Formula & Symmetry & Method & Result \\
\hline
Cd3HgSe2STe & Cm & Stillinger-Weber (force field) & unit cell volume (16 atoms) 454.8 Å³ \\
K2NaLaF6 & I4/m & BLYP+D3 & unit cell volume 369.1 Å³; number of atoms in the cell 20 \\
dicesium hexachloroplutonate & P-3m1 & r2SCAN+rVV10 & unit cell volume (Z = 1) 282.8 Å³ \\
CaAsP2 & P-1 & MS1 & cell volume V (8 atoms) 173.2 Å³; volume per atom 21.65 Å³ \\
La5Zn3 & P6_3/mcm & SevenNet-0 (machine-learned potential) & volume of the conventional unit cell (16 atoms) 483.2 Å³; volume per atom 30.20 Å³ \\
EuAgSeF & P4/nmm & BEEF-vdW & volume of the unit cell (8 atoms) 167.2 Å³ \\
CuMn5Br12 & C2/m & r2SCAN+U+rVV10 & cell volume 949.3 Å³; number of formula units Z 2 \\
Mg2NbN3 & Cc & r2SCAN & unit cell volume (Z = 4) 252.7 Å³ \\
Fe2Pd3Zn & Cmmm & r2SCAN & unit cell volume (Z = 2) 167.2 Å³; volume per atom 13.93 Å³ \\
Ni2AlSi2 & P-3m1 & r2SCAN+rVV10 & cell volume 62.22 Å³; number of formula units Z 1 \\
GaAl4BP6 & Cm & PBEsol & unit-cell volume 450.5 Å³; number of atoms in the cell 24 \\
BaCdSb2 & P4/nmm & MACE-MPA-0 (machine-learned potential) & volume of the conventional unit cell (Z = 2) 263.6 Å³ \\
Mg2PtSi & P6_3/mmc & r2SCAN & cell volume 138.2 Å³; number of formula units Z 2 \\
NaLi2TaSi4O12 & C2 & r2SCAN & cell volume 453.2 Å³; number of atoms in the cell 40 \\
Cs3Na6SbAs2O12 & I222 & r2SCAN & unit cell volume (48 atoms) 827.6 Å³; volume per atom 17.24 Å³ \\
Cd3Zn2Te5 & I-4m2 & HSE06 & unit cell volume 654.1 Å³; number of formula units Z 2 \\
K2NiO2 & Pa-3 & r2SCAN+U & unit cell volume (20 atoms) 471.4 Å³ \\
WIr3Si4 & P21/m & r2SCAN & unit cell volume 1149 Å³; number of formula units Z 10; volume per atom 14.36 Å³ \\
Ru3Rh2Pt & P3m1 & mBEEF & conventional cell volume (Z = 1) 81.41 Å³; volume per atom 13.57 Å³ \\
Na2MgI4 & I4/mmm & r2SCAN & unit cell volume (14 atoms) 541.8 Å³; volume per atom 38.70 Å³ \\
Gd2PdN2 & I4/mmm & PBE & unit cell volume (Z = 2) 158.0 Å³ \\
Al3AsSb2 & I-4m2 & PW91 & unit cell volume (12 atoms) 338.8 Å³ \\
Sr5As4 & Cmce & r2SCAN+rVV10 & cell volume V (36 atoms) 1064 Å³; volume per atom 29.55 Å³ \\
Mn4FeSiB2 & I4/mcm & r2SCAN & volume of the unit cell (Z = 4) 324.2 Å³; volume per atom 10.13 Å³ \\